r2SCAN+rVV10 run on BrI₈Np₂ (space group P1, no. 1) finished: magnetic moment per atom = 0.09 Bohr magnetons per atom
r2SCAN+rVV10 run on Si3Se2S4 (space group Fdd2) finished: magnetic moment per atom = 0.00 Bohr magnetons per atom
r²SCAN run on AuCaEuN (space group Cmcm, no. 63) finished: magnetic moment per atom = 1.72 Bohr magnetons per atom
r²SCAN run on Sc4C3 (space group I-43d) finished: magnetic moment per atom = 0.00 Bohr magnetons per atom
r2SCAN+U+rVV10 run on Cr₂O₅ (space group Pmmn, no. 59) finished: magnetic moment per atom = 0.00 Bohr magnetons per atom
r²SCAN run on Ir₂Sn₅Zn₃ (space group P4/mmm, no. 123) (remark: the magnetic order is undecided) finished: magnetic moment per atom = 0.03 Bohr magnetons per atom
r²SCAN run on Ag₂CoFe (space group P4mm, no. 99) (remark: the magnetic order is undecided) finished: magnetic moment per atom = 0.00 Bohr magnetons per atom
r2SCAN+U run on Tl2CdMoF6 (space group Fm-3m) finished: magnetic moment per atom = 0.32 Bohr magnetons per atom
GGA-PBEsol run on BaRuPtO6 (space group P-31c) finished: magnetic moment per atom = 0.22 Bohr magnetons per atom
r2SCAN+U run on F₆GeMn (space group P2₁/c, no. 14) finished: magnetic moment per atom = 0.00 Bohr magnetons per atom
r²SCAN run on AgCu₄Ho (space group F-43m, no. 216) (remark: 4f moments left out) finished: magnetic moment per atom = 0.00 Bohr magnetons per atom [experimental value: saturation moment per atom = 1.39 μB (AuBe5 type, polycrystal, 4.2 K, extrapolated to infinite field, Faraday magnetization)]
rev-vdW-DF2 run on CuO₆Sn₂Zn₃ (space group P4mm, no. 99) finished: magnetic moment per atom = 0.02 Bohr magnetons per atom